Computed values

## LaRh3SiB (Cmcm)
r2SCAN results
energy above the hull (EAH): 68 meV per atom
cohesive energy (E_coh): 6.05 eV/atom
DOS(E_F): 0.24 per eV per atom
bare electronic specific heat coefficient γ: 3.36 mJ/(mol K²)
crystallographic density D_x: 8.09 g/cm³

## NbBS (R-3m)
r2SCAN+rVV10 results
energy above the hull (EAH): 18 meV per atom
cohesive energy (E_coh): 6.44 eV/atom
DOS(E_F): 0.19 per eV per atom
bare electronic specific heat coefficient γ: 1.38 mJ/(mol K²)
crystallographic density D_x: 5.33 g/cm³

## CsPo2O6 (Fd-3m)
r2SCAN results
energy above the hull (EAH): 31 meV per atom
cohesive energy (E_coh): 3.47 eV/atom
DOS(E_F): 0.05 per eV per atom
bare electronic specific heat coefficient γ: 1.08 mJ/(mol K²)
crystallographic density D_x: 6.58 g/cm³
ΔH_f (incl. SOC): -0.849 eV/atom

## Y2Sc3Ni2 (C2/m)
r2SCAN results
energy above the hull (EAH): 39 meV per atom
cohesive energy (E_coh): 4.47 eV/atom
DOS(E_F): 1.05 per eV per atom
bare electronic specific heat coefficient γ: 17.43 mJ/(mol K²)
crystallographic density D_x: 4.60 g/cm³

## ScNi4In (F-43m)
r2SCAN results
energy above the hull (EAH): 0.0 meV per atom
cohesive energy (E_coh): 4.57 eV/atom
DOS(E_F): 0.74 per eV per atom
bare electronic specific heat coefficient γ: 10.44 mJ/(mol K²)
crystallographic density D_x: 8.21 g/cm³

## Pd4Ag (R-3m)
r2SCAN results
energy above the hull (EAH): 14 meV per atom
cohesive energy (E_coh): 3.87 eV/atom
DOS(E_F): 1.16 per eV per atom
bare electronic specific heat coefficient γ: 13.70 mJ/(mol K²)
crystallographic density D_x: 11.54 g/cm³

## B7AsO12 (P21/c)
r2SCAN, harmonic results
ratio of upper to lower edge energy of the lowest-energy phonon gap with the r2SCAN meta-GGA (taken as 1 if gapless): 1.07
zero-point energy E_ZP from r2SCAN phonons: 124.7 meV per atom
vibrational entropy S_vib at 298 K (r2SCAN): 272 J/(mol K)

## BaIrZn2In (P4/mmm)
r2SCAN results
energy above the hull (EAH): 38 meV per atom
cohesive energy (E_coh): 3.31 eV/atom
DOS(E_F): 0.44 per eV per atom
bare electronic specific heat coefficient γ: 5.20 mJ/(mol K²)
crystallographic density D_x: 7.69 g/cm³
ΔH_f (incl. SOC): -0.408 eV/atom

## amorphous Si75Zr17B8 oxide
r2SCAN+rVV10 results
remark: a learned potential made the glass; the cells have voids
vibrational entropy at 300 K: 1.82 k_B per atom
zero-point vibrational energy: 100 meV per atom

## Sc6In2N (Fm-3m)
r2SCAN results
energy above the hull (EAH): 44 meV per atom
cohesive energy (E_coh): 4.58 eV/atom
DOS(E_F): 0.82 per eV per atom
bare electronic specific heat coefficient γ: 17.37 mJ/(mol K²)
crystallographic density D_x: 4.67 g/cm³

## MgAg7Al4 (P-3m1)
r2SCAN results
energy above the hull (EAH): 28 meV per atom
cohesive energy (E_coh): 3.07 eV/atom
DOS(E_F): 0.20 per eV per atom
bare electronic specific heat coefficient γ: 5.8 mJ/(mol K²)
crystallographic density D_x: 7.41 g/cm³

## Sr2Rh3Al (R-3m)
PBEsol+DMFT results
Sommerfeld coefficient γ: 6.366 mJ/(mol K²)

## HfFeIrIn (F-43m)
r2SCAN results
energy above the hull (EAH): 135 meV per atom
cohesive energy (E_coh): 5.55 eV/atom
DOS(E_F): 0.43 per eV per atom
bare electronic specific heat coefficient γ: 4.08 mJ/(mol K²)
crystallographic density D_x: 13.58 g/cm³
ΔH_f (incl. SOC): -0.414 eV/atom

## TlVO3 (Pbcm)
r2SCAN results
entropy of lattice vibrations at 50 K: 36.0 J/(mol K)
entropy of lattice vibrations at 100 K: 70.5 J/(mol K)
entropy of lattice vibrations at 200 K: 121.0 J/(mol K)
entropy of lattice vibrations at 298 K: 157.5 J/(mol K)
entropy of lattice vibrations at 600 K: 232.0 J/(mol K)
entropy of lattice vibrations at 1000 K: 292.0 J/(mol K)

## Zn2SiO4-III (Pnma)
r2SCAN+rVV10, harmonic, at constant volume results
harmonic heat capacity C_V at 298 K (r2SCAN): 121.8 J/(mol K)
measured: Zn2SiO4 (willemite, R-3): heat capacity 123.3 J/(mol K) (298 K)

## ScMnCu4Al2 (P4/mmm)
r2SCAN results
energy above the hull (EAH): 41 meV per atom
cohesive energy (E_coh): 4.05 eV/atom
DOS(E_F): 0.31 per eV per atom
bare electronic specific heat coefficient γ: 5.92 mJ/(mol K²)
crystallographic density D_x: 6.12 g/cm³

## Sr2Pt4Al5 (Fmmm)
r2SCAN results
energy above the hull (EAH): 91 meV per atom
cohesive energy (E_coh): 4.97 eV/atom
DOS(E_F): 0.35 per eV per atom
bare electronic specific heat coefficient γ: 8.9 mJ/(mol K²)
crystallographic density D_x: 7.89 g/cm³
ΔH_f (incl. SOC): -0.922 eV/atom

## Sc3MgO (Pm-3m), element: Sc
a learned potential, harmonic, on a structure that the potential relaxed and DFT didn't results
upper-to-lower edge frequency ratio of the lowest phonon band gap (machine-learning potential, 1 if no gap): 1.1
ZPE (MLIP): 44.7 meV per atom
vibrational entropy at 298 K by a learned potential: 122.5 J/(mol K)
average vibrational frequency of Sc from a machine-learning potential: 201 cm^-1
MLIP-predicted per-axis RMS thermal displacement of Sc atoms at 298 K: 0.078 Å

## La9B3C6Br5 (Pmmn)
r2SCAN results
energy above the hull (EAH): 0.0 meV per atom
cohesive energy (E_coh): 5.74 eV/atom
DOS(E_F): 0.38 per eV per atom
bare electronic specific heat coefficient γ: 20.9 mJ/(mol K²)
crystallographic density D_x: 5.65 g/cm³

## Ti5Ru4Zn (P4/mmm)
r2SCAN results
energy above the hull (EAH): 12 meV per atom
cohesive energy (E_coh): 5.72 eV/atom
DOS(E_F): 0.21 per eV per atom
bare electronic specific heat coefficient γ: 5.1 mJ/(mol K²)
crystallographic density D_x: 8.08 g/cm³

## Rb2(H3PO4)(SeO4) (Pc)
r2SCAN results
molar heat capacity at constant volume at 50 K: 80 J/(mol K)
molar heat capacity at constant volume at 100 K: 130 J/(mol K)
molar heat capacity at constant volume at 200 K: 188 J/(mol K)
molar heat capacity at constant volume at 298 K: 228 J/(mol K)
molar heat capacity at constant volume at 600 K: 300 J/(mol K)
molar heat capacity at constant volume at 1000 K: 336 J/(mol K)

## Mg2Rh3Zn (Cmmm)
r2SCAN results
energy above the hull (EAH): 0.0 meV per atom
cohesive energy (E_coh): 4.00 eV/atom
DOS(E_F): 0.48 per eV per atom
bare electronic specific heat coefficient γ: 6.78 mJ/(mol K²)
crystallographic density D_x: 8.24 g/cm³

## Sr2Cu2CoO2Se2 (I4/mmm)
r2SCAN results
entropy of lattice vibrations at 50 K: 42.3 J/(mol K)
entropy of lattice vibrations at 100 K: 117.9 J/(mol K)
entropy of lattice vibrations at 200 K: 235.8 J/(mol K)
entropy of lattice vibrations at 298 K: 315.9 J/(mol K)
entropy of lattice vibrations at 600 K: 465.3 J/(mol K)
entropy of lattice vibrations at 1000 K: 578.7 J/(mol K)

## MnCo3Al2 (P4/mmm)
r2SCAN results
molar heat capacity at constant volume at 50 K: 12.0 J/(mol K)
molar heat capacity at constant volume at 100 K: 57.0 J/(mol K)
molar heat capacity at constant volume at 200 K: 111.6 J/(mol K)
molar heat capacity at constant volume at 298 K: 130.8 J/(mol K)
molar heat capacity at constant volume at 600 K: 144.6 J/(mol K)
molar heat capacity at constant volume at 1000 K: 147.6 J/(mol K)